First-principles data

When MnCo3Fe4B4 [No. 38] is calculated with r2SCAN (remark: another spin order may be lower), the total magnetic moment is 16.46 μB per formula unit. When RhY3Te4 [No. 160] is calculated with r2SCAN+rVV10, the total spin moment is 0.00 μB per formula unit. We ran r2SCAN+rVV10 on PdLi2Br4 [No. 12] and found that its net moment is 0.00 μB/formula unit. We ran PBE on ReHoB2 [No. 62] (remark: 4f moments left out) and found that its magnetic moment is 0.00 μB/formula unit. When GeAs2 [No. 62] is calculated with r2SCAN+rVV10, the net moment is 0.00 μB/formula unit. We ran r2SCAN+rVV10 on BiCa2I [No. 141] and found that its total spin moment is 0.00 μB per formula unit. When Zn8V [No. 139] is calculated with r2SCAN+rVV10 (remark: other calculations of this phase find no net moment), the net moment per formula unit is 1.92 μB. When Ta4ReWMnFe [Pmm2] is calculated with r2SCAN (remark: another spin order may be lower), the total spin moment per formula unit is 0.96 μB. We ran PBE+U on Sn4Ga3Eu3 [No. 220] and found that its magnetic moment is 0.00 μB/formula unit. When Nb2CrCN2 [No. 139] is calculated with v2-sregTM (remark: another spin order may be lower), the net moment per formula unit is 1.64 μB. We ran r2SCAN+rVV10 on Tl2Sc2UTe6 [C2/m] and found that its total magnetic moment is 0.00 μB per formula unit. We ran PBE on HfTiV2O8 [C222] (remark: another spin order may be lower) and found that its total magnetic moment is 1.99 μB per formula unit. We ran r2SCAN on AgCd2(BO3)2 [P-1] and found that its magnetic moment is 0.00 μB/formula unit. We ran r2SCAN on ZnCo3B2 [No. 191] and found that its net magnetic moment is 0.00 μB/formula unit. We ran r2SCAN on HgF2 [Fm-3m] and found that its net magnetic moment is 0.00 μB/formula unit. When Zn8Hg6CuGdSe8S8 [No. 8] is calculated with r2SCAN+rVV10 (remark: the magnetic order is undecided), the net moment m per formula unit is 7.00 μ_B.